{"formula": "AlSiP", "sg": "P3m1, trigonal", "xc": "r2SCAN", "Al 3p orbital occupancy per atom": 1.8, "Si 3p orbital occupancy per atom": 2.8, "band center ε_3p − E_VBM of occupied Si states [eV]": -3.16, "P 3p orbital occupancy per atom": 3.9, "band center ε_3p − E_VBM of occupied P states [eV]": -3.17}
{"formula": "C16H10CdN6S2", "sg": "P-1, triclinic", "xc": "r2SCAN+rVV10", "H 1s orbital occupancy per atom": 0.7, "band center ε_1s − E_VBM of occupied H states [eV]": -6.01, "S 3p orbital occupancy per atom": 4.4, "band center ε_3p − E_VBM of occupied S states [eV]": -1.77}
{"formula": "PaNaK2O4", "sg": "P2/m, monoclinic", "xc": "r2SCAN", "O 2p orbital occupancy per atom": 4.9, "band center ε_2p − E_VBM of occupied O states [eV]": -1.68}
{"formula": "Y3Si2O6Cl5", "sg": "C2/m, monoclinic", "xc": "r2SCAN", "Cl 3p orbital occupancy per atom": 5.5, "band center ε_3p − E_VBM of occupied Cl states [eV]": -1.18}
{"formula": "PdNiCo6", "sg": "C2/m, monoclinic", "xc": "r2SCAN", "Co 3d orbital occupancy per atom": 7.7, "EF-referenced center of mass of the occupied Co 3d partial DOS [eV]": -2.92, "Ni 3d orbital occupancy per atom": 8.8, "EF-referenced center of mass of the occupied Ni 3d partial DOS [eV]": -2.31, "Pd 4d orbital occupancy per atom": 9.3, "EF-referenced center of mass of the occupied Pd 4d partial DOS [eV]": -3.94}
{"formula": "Al2YbGe2", "sg": "P-3m1, trigonal", "xc": "r2SCAN", "Ge 4s orbital occupancy per atom": 1.2, "EF-referenced center of mass of the occupied Ge 4s partial DOS [eV]": -9.20, "Ge 4p orbital occupancy per atom": 3.2, "EF-referenced center of mass of the occupied Ge 4p partial DOS [eV]": -3.24}
{"formula": "Zn2AuPt2", "sg": "P4/mbm, tetragonal", "xc": "r2SCAN", "Pt 5d orbital occupancy per atom": 9.3, "EF-referenced center of mass of the occupied Pt 5d partial DOS [eV]": -3.13, "Au 5d orbital occupancy per atom": 9.8, "EF-referenced center of mass of the occupied Au 5d partial DOS [eV]": -4.11, "Zn 3d orbital occupancy per atom": 10, "EF-referenced center of mass of the occupied Zn 3d partial DOS [eV]": -7.19}
{"formula": "Al4Pt2V", "sg": "R-3m, rhombohedral", "xc": "r2SCAN", "V 3d orbital occupancy per atom": 4.0, "EF-referenced center of mass of the occupied V 3d partial DOS [eV]": -1.53, "Pt 5d orbital occupancy per atom": 9.0, "EF-referenced center of mass of the occupied Pt 5d partial DOS [eV]": -4.46, "Al 3p orbital occupancy per atom": 2.2, "EF-referenced center of mass of the occupied Al 3p partial DOS [eV]": -3.89}
{"formula": "Co3Fe2Ge", "sg": "P-3m1, trigonal", "xc": "r2SCAN", "Fe 3d orbital occupancy per atom": 6.6, "EF-referenced center of mass of the occupied Fe 3d partial DOS [eV]": -3.75, "Co 3d orbital occupancy per atom": 7.9, "EF-referenced center of mass of the occupied Co 3d partial DOS [eV]": -2.86, "Ge 4s orbital occupancy per atom": 1.5, "EF-referenced center of mass of the occupied Ge 4s partial DOS [eV]": -10.39}
{"formula": "C10H4I2O3", "sg": "P-1, triclinic", "xc": "r2SCAN+rVV10", "I 5p orbital occupancy per atom": 4.8, "band center ε_5p − E_VBM of occupied I states [eV]": -1.55}
{"formula": "NaCu(IO3)3", "sg": "P-1", "xc": "r2SCAN", "Cu 3d orbital occupancy per atom": 9.2, "band center ε_3d − E_VBM of occupied Cu states [eV]": -2.16, "I 5p orbital occupancy per atom": 2.2, "band center ε_5p − E_VBM of occupied I states [eV]": -5.95, "O 2p orbital occupancy per atom": 4.9, "band center ε_2p − E_VBM of occupied O states [eV]": -3.33}
{"formula": "VNbSe4", "sg": "P2/m, monoclinic", "xc": "r2SCAN+rVV10", "Nb 4d orbital occupancy per atom": 4.0, "V 3d orbital occupancy per atom": 3.8, "EF-referenced center of mass of the occupied V 3d partial DOS [eV]": -2.05, "Se 4p orbital occupancy per atom": 4.4, "EF-referenced center of mass of the occupied Se 4p partial DOS [eV]": -3.09}
{"formula": "Sr8Ba", "sg": "I4/mmm, tetragonal", "xc": "r2SCAN", "Ba 5p orbital occupancy per atom": 6.0, "EF-referenced center of mass of the occupied Ba 5p partial DOS [eV]": -14.77}
{"formula": "CaNiBN", "sg": "P4/nmm", "xc": "r2SCAN", "Ni 3d orbital occupancy per atom": 8.8, "EF-referenced center of mass of the occupied Ni 3d partial DOS [eV]": -2.34, "B 2p orbital occupancy per atom": 2.3, "EF-referenced center of mass of the occupied B 2p partial DOS [eV]": -4.88, "N 2p orbital occupancy per atom": 4.4, "EF-referenced center of mass of the occupied N 2p partial DOS [eV]": -3.98}
{"formula": "BaRhBi2", "sg": "Cmcm", "xc": "r2SCAN+rVV10", "Bi 6p orbital occupancy per atom": 3.6, "EF-referenced center of mass of the occupied Bi 6p partial DOS [eV]": -2.77}
{"formula": "Al2Ga2GeO8", "sg": "C2/m, monoclinic", "xc": "r2SCAN", "Ga 4s orbital occupancy per atom": 0.5, "band center ε_4s − E_VBM of occupied Ga states [eV]": -6.04, "Ga 4p orbital occupancy per atom": 0.8, "band center ε_4p − E_VBM of occupied Ga states [eV]": -3.87, "Al 3p orbital occupancy per atom": 0.7, "band center ε_3p − E_VBM of occupied Al states [eV]": -3.82}
{"formula": "Cm2PoO2", "sg": "I4/mmm, tetragonal", "xc": "r2SCAN", "O 2p orbital occupancy per atom": 4.8, "band center ε_2p − E_VBM of occupied O states [eV]": -4.55}
{"formula": "Ga2Pt8LaCa", "sg": "P6/mmm, hexagonal", "xc": "r2SCAN", "Ga 4s orbital occupancy per atom": 1.2, "EF-referenced center of mass of the occupied Ga 4s partial DOS [eV]": -7.51, "Ga 4p orbital occupancy per atom": 2.3, "EF-referenced center of mass of the occupied Ga 4p partial DOS [eV]": -4.28}
{"formula": "SnAc3N", "sg": "Pm-3m, cubic", "xc": "r2SCAN+rVV10", "Sn 5p orbital occupancy per atom": 2.7, "EF-referenced center of mass of the occupied Sn 5p partial DOS [eV]": -2.14, "N 2p orbital occupancy per atom": 3.8, "EF-referenced center of mass of the occupied N 2p partial DOS [eV]": -3.16}
{"formula": "Hf2ON2", "sg": "P1", "xc": "r2SCAN", "Hf 5d orbital occupancy per atom": 1.9, "band center ε_5d − E_VBM of occupied Hf states [eV]": -3.44, "O 2p orbital occupancy per atom": 4.9, "band center ε_2p − E_VBM of occupied O states [eV]": -4.24, "N 2p orbital occupancy per atom": 4.2, "band center ε_2p − E_VBM of occupied N states [eV]": -2.27}
{"formula": "MnHf6Te2", "sg": "P-62m, hexagonal", "xc": "r2SCAN", "Te 5p orbital occupancy per atom": 4.1, "EF-referenced center of mass of the occupied Te 5p partial DOS [eV]": -5.51}
{"formula": "clinopyroxene CaZnGe2O6", "sg": "C2/c", "xc": "r2SCAN", "Zn 3d orbital occupancy per atom": 9.9, "band center ε_3d − E_VBM of occupied Zn states [eV]": -3.65, "Ge 4s orbital occupancy per atom": 0.5, "band center ε_4s − E_VBM of occupied Ge states [eV]": -7.42, "Ge 4p orbital occupancy per atom": 1.0, "band center ε_4p − E_VBM of occupied Ge states [eV]": -4.35}
{"formula": "As4Te3", "sg": "R-3m, rhombohedral", "xc": "r2SCAN+rVV10", "Te 5p orbital occupancy per atom": 4.0, "EF-referenced center of mass of the occupied Te 5p partial DOS [eV]": -3.43}
{"formula": "NbFeRh2", "sg": "P4/mmm", "xc": "r2SCAN", "Nb 4d orbital occupancy per atom": 4.1, "EF-referenced center of mass of the occupied Nb 4d partial DOS [eV]": -3.18, "Fe 3d orbital occupancy per atom": 6.6, "EF-referenced center of mass of the occupied Fe 3d partial DOS [eV]": -2.87, "Rh 4d orbital occupancy per atom": 8.3, "EF-referenced center of mass of the occupied Rh 4d partial DOS [eV]": -3.03}